Computed values

With r²SCAN with spin–orbit coupling, we obtain for holes in SrGaSbO (P63mc) a Seebeck coefficient α for a doping density of 1e+18/cm³ at 300 K of 370 μV K⁻¹, a Seebeck coefficient α for a doping density of 1e+19/cm³ at 300 K of 187 μV K⁻¹ and a Seebeck coefficient α for a doping density of 1e+20/cm³ at 300 K of 61 μV K⁻¹.
Calculations on hexagonal Ni₆PdMn (P-6m2) with OFR2 yield a density of states within about 0.2 eV of the Fermi energy of 1.252 states/eV per atom, a spin polarisation of the electronic states near the Fermi level of -71.22 % and a largest on-site spin moment of 3.483 Bohr magnetons.
With r²SCAN+rVV10, we obtain for tetragonal CuAl₂(110)/cubic ScF₃(100) a shortest interfacial contact distance of 1.77 Å and an interface dipole of 0.06 eV.
Calculations on Ga2As2Se3Te3 (P2/m) (+1% uniaxial strain along [010]) with HSE06 yield a volume per atom of 26.0 Å3/atom.